{"formula": "amorphous GeAsS (atomic ratio Ge:As:S = 29:34:37)", "xc": "r2SCAN+rVV10", "remark": "a learned potential made the glass", "vibrational entropy at 300 K [k_B per atom]": 4.03, "zero-point vibrational energy [meV per atom]": 35.8}
{"formula": "cubic Nb6BiSb", "sg": "Pm-3", "xc": "PBEsol+DMFT", "linear specific heat coefficient γ [mJ/(mol K²)]": 7.808}
{"formula": "monoclinic Li3ScU2Se6", "sg": "C2/m", "xc": "r²SCAN", "energy above hull (E_hull) [meV per atom]": 27, "crystal binding energy relative to isolated atoms [eV/atom]": 4.55, "density of states at the Fermi level [per eV per atom]": 0.07, "bare linear specific-heat coefficient γb [mJ/(mol K²)]": 2.0, "mass per unit volume [g/cc]": 6.02, "DFT+SOC formation energy [eV/atom]": -1.632}
{"formula": "rhombohedral NaBa3TaO6", "sg": "R-3c", "xc": "r²SCAN", "vibrational entropy S_vib at T = 50 K [J/(mol K)]": 29, "vibrational entropy S_vib at T = 100 K [J/(mol K)]": 92, "vibrational entropy S_vib at T = 200 K [J/(mol K)]": 208, "vibrational entropy S_vib at T = 298 K [J/(mol K)]": 296, "vibrational entropy S_vib at T = 600 K [J/(mol K)]": 471, "vibrational entropy S_vib at T = 1000 K [J/(mol K)]": 607}